{"compound": "Ca10Al3Ti4Ta3Si10O50", "space_group": "P-1", "method": "DFT-r2SCAN", "per-atom electron population of the occupied Al(3p) states": 0.7, "Al 3p-band center vs. VBM (occupied states) [eV]": -3.90, "per-atom electron population of the occupied Ti(3d) states": 1.9, "Ti 3d-band center vs. VBM (occupied states) [eV]": -3.14, "per-atom electron population of the occupied Ta(5d) states": 2.3, "Ta 5d-band center vs. VBM (occupied states) [eV]": -3.82}
{"compound": "Sc4Pd2CuIn", "space_group": "R-3m", "method": "DFT-r2SCAN", "per-atom electron population of the occupied Sc(3d) states": 1.8, "normalized first moment of the occupied Sc 3d projected density of states about EF [eV]": -2.08, "per-atom electron population of the occupied Pd(4d) states": 9.3, "normalized first moment of the occupied Pd 4d projected density of states about EF [eV]": -3.57, "per-atom electron population of the occupied Cu(3d) states": 9.7, "normalized first moment of the occupied Cu 3d projected density of states about EF [eV]": -3.41}
{"compound": "C3H3F3N4", "space_group": "P21/c", "method": "r2SCAN+rVV10", "per-atom electron population of the occupied F(2p) states": 5.2, "F 2p-band center vs. VBM (occupied states) [eV]": -6.23}
{"compound": "wadeite-type K2SnSi3O9", "method": "DFT-r2SCAN", "per-atom electron population of the occupied Si(3p) states": 0.9, "Si 3p-band center vs. VBM (occupied states) [eV]": -4.26, "per-atom electron population of the occupied O(2p) states": 5.2, "O 2p-band center vs. VBM (occupied states) [eV]": -2.48}
{"compound": "ThPb", "space_group": "I41/amd", "method": "DFT-r2SCAN", "per-atom electron population of the occupied Pb(6p) states": 2.6, "normalized first moment of the occupied Pb 6p projected density of states about EF [eV]": -2.30}
{"compound": "C8H23AgN2O5", "space_group": "P-1", "method": "r2SCAN+rVV10", "per-atom electron population of the occupied N(2p) states": 4.1, "N 2p-band center vs. VBM (occupied states) [eV]": -5.54, "per-atom electron population of the occupied H(1s) states": 0.6, "H 1s-band center vs. VBM (occupied states) [eV]": -6.06}
{"compound": "Ba3RhPt6B2", "space_group": "R-3m", "method": "DFT-r2SCAN", "per-atom electron population of the occupied B(2p) states": 2.6, "normalized first moment of the occupied B 2p projected density of states about EF [eV]": -5.10}
{"compound": "CaPd6Si4", "space_group": "P-6m2", "method": "DFT-r2SCAN", "per-atom electron population of the occupied Pd(4d) states": 9.3, "normalized first moment of the occupied Pd 4d projected density of states about EF [eV]": -4.17, "per-atom electron population of the occupied Si(3p) states": 2.9, "normalized first moment of the occupied Si 3p projected density of states about EF [eV]": -4.23}
{"compound": "Ta13Mo3", "space_group": "Amm2", "method": "DFT-r2SCAN", "per-atom electron population of the occupied Ta(5d) states": 4.0, "normalized first moment of the occupied Ta 5d projected density of states about EF [eV]": -1.82, "per-atom electron population of the occupied Mo(4d) states": 5.3, "normalized first moment of the occupied Mo 4d projected density of states about EF [eV]": -2.00}
{"compound": "La5Ni2In", "space_group": "I4/mcm", "method": "DFT-r2SCAN", "per-atom electron population of the occupied In(5s) states": 1.2, "normalized first moment of the occupied In 5s projected density of states about EF [eV]": -5.40, "per-atom electron population of the occupied In(5p) states": 2.2, "normalized first moment of the occupied In 5p projected density of states about EF [eV]": -1.21}
{"compound": "Mn2NiRhN", "space_group": "P4/mmm", "method": "DFT-r2SCAN", "per-atom electron population of the occupied Mn(3d) states": 5.5, "normalized first moment of the occupied Mn 3d projected density of states about EF [eV]": -2.83, "per-atom electron population of the occupied Ni(3d) states": 8.7, "normalized first moment of the occupied Ni 3d projected density of states about EF [eV]": -1.90, "per-atom electron population of the occupied Rh(4d) states": 8.6, "normalized first moment of the occupied Rh 4d projected density of states about EF [eV]": -1.98}
{"compound": "Sr2Ga2SiO7", "space_group": "P21", "method": "DFT-r2SCAN", "per-atom electron population of the occupied O(2p) states": 5.1, "O 2p-band center vs. VBM (occupied states) [eV]": -2.04}
{"compound": "MgTiCo4", "space_group": "F-43m", "method": "DFT-r2SCAN", "per-atom electron population of the occupied Ti(3d) states": 3.0, "normalized first moment of the occupied Ti 3d projected density of states about EF [eV]": -2.15, "per-atom electron population of the occupied Co(3d) states": 7.8, "normalized first moment of the occupied Co 3d projected density of states about EF [eV]": -2.80}
{"compound": "ZrRuIrIn", "space_group": "F-43m", "method": "DFT-r2SCAN", "per-atom electron population of the occupied In(5s) states": 1.1, "normalized first moment of the occupied In 5s projected density of states about EF [eV]": -7.15, "per-atom electron population of the occupied In(5p) states": 2.2, "normalized first moment of the occupied In 5p projected density of states about EF [eV]": -3.97}
{"compound": "Sc5As2Se2", "space_group": "Cmce", "method": "DFT-r2SCAN", "per-atom electron population of the occupied Sc(3d) states": 2.0, "normalized first moment of the occupied Sc 3d projected density of states about EF [eV]": -2.42, "per-atom electron population of the occupied As(4s) states": 1.5, "normalized first moment of the occupied As 4s projected density of states about EF [eV]": -11.92, "per-atom electron population of the occupied As(4p) states": 4.0, "normalized first moment of the occupied As 4p projected density of states about EF [eV]": -3.92}
{"compound": "Ni4SnSe8", "space_group": "F-43m", "method": "DFT-r2SCAN", "per-atom electron population of the occupied Ni(3d) states": 8.6, "normalized first moment of the occupied Ni 3d projected density of states about EF [eV]": -2.69, "per-atom electron population of the occupied Sn(5s) states": 1.3, "normalized first moment of the occupied Sn 5s projected density of states about EF [eV]": -8.66, "per-atom electron population of the occupied Sn(5p) states": 2.1, "per-atom electron population of the occupied Se(4p) states": 4.5}
{"compound": "C3H14F2N2O13S2U2", "space_group": "P21", "method": "r2SCAN+rVV10", "per-atom electron population of the occupied N(2p) states": 4.0, "N 2p-band center vs. VBM (occupied states) [eV]": -6.41, "per-atom electron population of the occupied H(1s) states": 0.6, "H 1s-band center vs. VBM (occupied states) [eV]": -5.21, "per-atom electron population of the occupied U(6d) states": 1.6, "U 6d-band center vs. VBM (occupied states) [eV]": -3.42}
{"compound": "La2Pt4AlSn3", "space_group": "P-4m2", "method": "DFT-r2SCAN", "per-atom electron population of the occupied La(5d) states": 2.1, "normalized first moment of the occupied La 5d projected density of states about EF [eV]": -2.42, "per-atom electron population of the occupied La(4f) states": 0.2, "normalized first moment of the occupied La 4f projected density of states about EF [eV]": -1.93, "per-atom electron population of the occupied Pt(5d) states": 9.1, "normalized first moment of the occupied Pt 5d projected density of states about EF [eV]": -3.53}
{"compound": "BaAuAs", "space_group": "P63/mmc", "method": "r2SCAN+rVV10", "per-atom electron population of the occupied As(4p) states": 4.5, "normalized first moment of the occupied As 4p projected density of states about EF [eV]": -2.98}
{"compound": "TaPdAu2", "space_group": "P21/m", "method": "DFT-r2SCAN", "per-atom electron population of the occupied Ta(5d) states": 3.9, "normalized first moment of the occupied Ta 5d projected density of states about EF [eV]": -2.76, "per-atom electron population of the occupied Pd(4d) states": 9.2, "normalized first moment of the occupied Pd 4d projected density of states about EF [eV]": -3.35, "per-atom electron population of the occupied Au(5d) states": 9.6, "normalized first moment of the occupied Au 5d projected density of states about EF [eV]": -4.93}
{"compound": "K2Ti(O2)F4·H2O", "space_group": "P21/c", "method": "DFT-r2SCAN", "per-atom electron population of the occupied H(1s) states": 0.3, "H 1s-band center vs. VBM (occupied states) [eV]": -7.74, "per-atom electron population of the occupied F(2p) states": 5.6, "F 2p-band center vs. VBM (occupied states) [eV]": -4.10}
{"compound": "K2CdGe2O6", "space_group": "C2221", "method": "DFT-r2SCAN", "per-atom electron population of the occupied K(3p) states": 6.0, "K 3p-band center vs. VBM (occupied states) [eV]": -11.52, "per-atom electron population of the occupied Cd(4d) states": 9.9, "Cd 4d-band center vs. VBM (occupied states) [eV]": -6.02, "per-atom electron population of the occupied Ge(4s) states": 0.5, "Ge 4s-band center vs. VBM (occupied states) [eV]": -6.78}
{"compound": "Tl2Ti4O9", "space_group": "C2/m", "method": "DFT-r2SCAN", "per-atom electron population of the occupied Tl(6s) states": 1.8, "Tl 6s-band center vs. VBM (occupied states) [eV]": -2.73, "per-atom electron population of the occupied Tl(6p) states": 0.6, "Tl 6p-band center vs. VBM (occupied states) [eV]": -2.79, "per-atom electron population of the occupied Ti(3d) states": 2.0, "Ti 3d-band center vs. VBM (occupied states) [eV]": -3.14}
{"compound": "La3Ag3Zn", "space_group": "C2/m", "method": "DFT-r2SCAN", "per-atom electron population of the occupied La(5d) states": 2.3, "normalized first moment of the occupied La 5d projected density of states about EF [eV]": -1.63, "per-atom electron population of the occupied La(4f) states": 0.1, "normalized first moment of the occupied La 4f projected density of states about EF [eV]": -1.52, "per-atom electron population of the occupied Ag(4d) states": 9.7, "normalized first moment of the occupied Ag 4d projected density of states about EF [eV]": -5.22}